DFT results

r2SCAN gives cubic Cs2F6KRh (Fm-3m) a formation energy of -2.66 eV per atom.